{"compound": "tetragonal ordered Nb₀.₅Ta₀.₅C", "space_group": "P4/mmm", "method": "GGA-PBEsol", "unit cell volume (4 atoms) [Å³]": 43.85, "volume per atom [Å³]": 10.96}
{"compound": "La2Hf2O7", "space_group": "C2/m", "method": "MACE-MPA-0 (machine-learned potential)", "volume of the conventional unit cell (Z = 2) [Å³]": 403.8}
{"compound": "CrB-type PrNi", "method": "r2SCAN-L", "cell volume V [Å³]": 182.1, "number of formula units Z": 4}
{"compound": "orthorhombic Ga₃PAsSb", "space_group": "Imm2", "method": "revPBE", "unit cell volume (12 atoms) [Å³]": 304.9, "volume per atom [Å³]": 25.41}
{"compound": "monoclinic Hf₄Al₂SiGe₃", "space_group": "Cm", "method": "r²SCAN", "cell volume [Å³]": 347.5, "number of formula units Z": 2, "volume per atom [Å³]": 17.37}
{"compound": "B1 TbTe", "method": "GGA-PBEsol", "remark": "doubtful: the cell may not be fully relaxed", "unit cell volume (Z = 4) [Å³]": 232.4}
{"compound": "cubic Mo₃Ir", "space_group": "Pm3̄n", "method": "r²SCAN", "cell volume V [Å³]": 123.1, "number of formula units Z": 2, "volume per atom [Å³]": 15.38}
{"compound": "monoclinic TiTa₃Nb₆", "space_group": "P2₁/m", "method": "r²SCAN", "unit cell volume (Z = 2) [Å³]": 358.6}
{"compound": "tetragonal Pb₃CdTe₄", "space_group": "P4/mmm", "method": "r²SCAN", "conventional cell volume (Z = 1) [Å³]": 266.7}
{"compound": "cubic FeCr₂S₄", "space_group": "Fd3̄m", "method": "SevenNet-0 (machine-learned potential)", "unit cell volume [Å³]": 945.5, "number of atoms in the cell": 56, "volume per atom [Å³]": 16.88}
{"compound": "cubic GdSn₃", "space_group": "Pm3̄m", "method": "HSE", "remark": "not the ground state", "unit cell volume (Z = 1) [Å³]": 104.2}
{"compound": "tetragonal Hf₄CrC₂N₃", "space_group": "I4mm", "method": "GGA-PBEsol", "remark": "not the ground state", "unit-cell volume (20 atoms) [Å³]": 224.2}
{"compound": "tetragonal LaRu₂AsP", "space_group": "I4mm", "method": "DFT-LDA", "unit-cell volume [Å³]": 173.3, "number of atoms in the cell": 10, "volume per atom [Å³]": 17.33}
{"compound": "ScNiPdIn", "space_group": "F-43m", "method": "r2SCAN+rVV10", "conventional cell volume [Å³]": 258.1, "number of atoms in the cell": 16}
{"compound": "TaVS5", "space_group": "Pm", "method": "GGA-PBEsol", "cell volume V [Å³]": 139.9, "number of atoms in the cell": 7}
{"compound": "monoclinic SbInSe₂Te", "space_group": "Cm", "method": "DFT-LDA", "unit cell volume (Z = 4) [Å³]": 531.9}
{"compound": "tetragonal TiCoCuAl", "space_group": "P4mm", "method": "GGA-PBEsol", "volume of the conventional unit cell [Å³]": 50.62, "number of atoms in the cell": 4}
{"compound": "Rb2TaSeCl5", "space_group": "I4mm", "method": "r2SCAN+rVV10", "unit-cell volume [Å³]": 505.4, "number of atoms in the cell": 18, "volume per atom [Å³]": 28.08}
{"compound": "cubic MgHfCuZn", "space_group": "F4̄3m", "method": "GGA-PBEsol", "unit cell volume [Å³]": 256.9, "number of atoms in the cell": 16}
{"compound": "cubic Laves phase NaAu₂", "method": "DFT-LDA", "volume of the unit cell [Å³]": 464.8, "number of formula units Z": 8}
{"compound": "SrCaCd4Sb4", "space_group": "C2/m", "method": "PET-OMAD-S (machine-learned potential)", "unit cell volume [Å³]": 574.5, "number of formula units Z": 2, "volume per atom [Å³]": 28.73}
{"compound": "tetragonal LiGe", "space_group": "P4/mmm", "method": "r²SCAN", "unit cell volume (2 atoms) [Å³]": 30.96}
{"compound": "hexagonal Zr₂TaN₃", "space_group": "P6₃/mmc", "method": "r²SCAN", "cell volume V (Z = 2) [Å³]": 138.0}
{"compound": "MgPb2SSe2", "space_group": "Cmc21", "method": "PET-MAD-S 1.6 (machine-learned potential)", "unit cell volume (24 atoms) [Å³]": 662.7, "volume per atom [Å³]": 27.61}
{"compound": "monoclinic CaGeTe₂", "space_group": "Pm", "method": "r2SCAN+rVV10", "cell volume V (4 atoms) [Å³]": 122.0}
{"compound": "monoclinic CsRbCd₂Al₂Te₆", "space_group": "C2/c", "method": "r²SCAN", "volume of the unit cell [Å³]": 3658, "number of formula units Z": 8}
{"compound": "rhombohedral GaAl₃AsSb₃", "space_group": "R3m", "method": "GGA-PBEsol", "cell volume (hexagonal axes, 24 atoms) [Å³]": 657.2}
{"compound": "ZrNbNiSi2", "space_group": "C2/m", "method": "r²SCAN", "unit cell volume (Z = 4) [Å³]": 301.0, "volume per atom [Å³]": 15.05}
{"compound": "cubic Hg₃Cu", "space_group": "Pm3̄m", "method": "GGA-PBEsol", "cell volume (4 atoms) [Å³]": 76.03}
{"compound": "LiOH·H2O", "space_group": "C2/m", "method": "r2SCAN+D4", "cell volume [Å³]": 177.1, "number of formula units Z": 4}
{"compound": "CaF2-type FeSi₂", "method": "GGA-PBE", "unit cell volume [Å³]": 156.4, "number of formula units Z": 4, "volume per atom [Å³]": 13.03}
{"compound": "rhombohedral HfZr₃Se₈", "space_group": "R3̄m", "method": "r2SCAN+D3(BJ)", "unit cell volume (hexagonal axes) [Å³]": 939.5, "number of formula units Z": 3}